{"compound": "Y2Ir3Cu", "space_group": "R-3m", "method": "DFT-r2SCAN", "average QTAIM atomic volume of Y [Å^3]": 14.1, "average QTAIM atomic volume of Ir [Å^3]": 21.1, "average QTAIM atomic volume of Cu [Å^3]": 12.7}
{"compound": "rhombohedral RaCaSeTe", "space_group": "R3m", "method": "AM05", "theoretical energy band gap [eV]": 1.63}
{"compound": "rhombohedral Bi₃O₃S", "space_group": "R3̄", "method": "DFT-r2SCAN", "Re εr at 633 nm wavelength": 3.7, "Im(ε) at 633 nm": 3.2}
{"compound": "monoclinic ordered Mn₄OsSi₀.₅Ge₀.₅", "space_group": "C2/m", "method": "DFT-r2SCAN", "avg. distance from Ge to its 12 NNs [Å]": 2.688, "avg. distance from Si to its 12 NNs [Å]": 2.672}
{"compound": "monoclinic Ca₃Fe₄Ru₂Si₆", "space_group": "C2/m", "method": "DFT-r2SCAN", "theoretical energy band gap [eV]": 0.00}
{"compound": "orthorhombic Ti₃O₃N₂", "space_group": "Cmcm", "method": "DFT-r2SCAN", "maximum polar-mode LO frequency ωLO [cm^-1]": 839}
{"compound": "monoclinic MgPd₄Bi", "space_group": "C2/m", "method": "DFT-r2SCAN", "magnitude of CQ(Bi) [MHz]": 57.5, "highest ν_NQR(Bi) [MHz]": 9.35}
{"compound": "PdCrTe3", "space_group": "R-3", "method": "DFT-r2SCAN", "net magnetization [Bohr magnetons per atom]": 0.00}
{"compound": "Cd₀.₃₇₁Hg₀.₆₂₉Te", "space_group": "F4̄3m", "system": "randomly mixed alloy", "method": "r2SCAN+rVV10", "enthalpy of mixing [meV per atom]": 3.6, "regular-solution coefficient of the mixing energy [eV per shared site]": 0.031, "crystal density [g/cm3]": 7.07, "relative volume of mixing ΔV_mix/V_Vegard [%]": -0.1}
{"compound": "orthorhombic MgSeO₃", "space_group": "Pnma", "system": "conduction electrons", "method": "HSE06+SOC", "thermoelectric power (TEP) at 300 K with doping of 1e+18 per cubic centimetre [μV/K]": -629, "thermoelectric power (TEP) at 300 K with doping of 1e+19 per cubic centimetre [μV/K]": -431, "thermoelectric power (TEP) at 300 K with doping of 1e+20 per cubic centimetre [μV/K]": -236, "thermoelectric power (TEP) at 300 K with doping of 1e+21 per cubic centimetre [μV/K]": -74}
{"compound": "triclinic C₃₀H₁₈CuN₂O₈Re₂S₁₀", "space_group": "P1̄", "method": "r2SCAN+rVV10", "net magnetization [Bohr magnetons per atom]": 0.01}
{"compound": "Pmc21 AlInN2(100) [wurtzite (11-20)] on I4/m CsAgO(110)", "method": "r2SCAN+rVV10 with HSE06 band edges", "valence band lineup (film measured from the substrate) [eV]": 1.22, "conduction band lineup (film measured from the substrate) [eV]": 0.998}
{"compound": "monoclinic LaCoC₂", "space_group": "Cc", "system": "valence-band holes", "method": "r2SCAN+SOC", "remark": "The undoped crystal's own electrons and holes change the coefficient by 10 μV/K or more up to 10²⁰ per cm³ at 300 K, up to 10²¹ at 600 K and up to 10²¹ at 900 K, and the second set's often at heavier doping and lower temperature too. Those values, of which some even have their sign reversed, hang on the gap, and on giving electrons and holes the same relaxation time. r2SCAN usually makes a gap too narrow. HSE06 gives these bands a gap of 0.31 eV", "thermoelectric power (TEP) at 300 K with doping of 1e+18 per cubic centimetre [μV/K]": -9, "thermoelectric power (TEP) at 300 K with doping of 1e+19 per cubic centimetre [μV/K]": 2, "thermoelectric power (TEP) at 300 K with doping of 1e+20 per cubic centimetre [μV/K]": 85, "thermoelectric power (TEP) at 300 K with doping of 1e+21 per cubic centimetre [μV/K]": 64}
{"compound": "β-SbO2", "space_group": "C2/c", "system": "S on O's site, site 8f at 0.19 0.45 0.68, in the growth that favours it most", "method": "r2SCAN with HSE06 band edges", "ΔEf(q = +4) with the Fermi energy at the VBM [eV]": -0.06, "ΔEf(q = +3) with the Fermi energy at the VBM [eV]": 0.14, "ΔEf(q = +2) with the Fermi energy at the VBM [eV]": 0.43, "ΔEf(q = +1) with the Fermi energy at the VBM [eV]": 0.81, "ΔEf(q = 0) with the Fermi energy at the VBM [eV]": 1.82, "ΔEf(q = -1) with the Fermi energy at the VBM [eV]": 5.73}
{"compound": "TiVPtS6", "space_group": "Cm", "system": "-3% biaxial strain in the (010) plane, other dimensions held", "method": "HSE06+D3(BJ)", "maximum local spin moment [Bohr magnetons]": 1.171}
{"compound": "interstitial chlorine at the interface between C49-TiSi₂(010) and Si(001)", "system": "areal density 1.69 × 10¹⁴ cm⁻²", "method": "DFT-HSE06", "remark": "another sort of site lies lower; the contact is strongly strained; a lone dopant may differ; an idealized interface; the same calculation in r2SCAN failed its lab check", "ΔE (main interface site → interstitial site in Si interior) [eV]": 3.17, "E(interstitial at interface) − E(main interface site) [eV]": 0.00, "dopant energy at an Si lattice site in layer 1 of C49-TiSi₂, with the main interface site as zero [eV]": -0.80, "interstitial impurity energy in bulk C49-TiSi₂ relative to the main interface site [eV]": 6.99}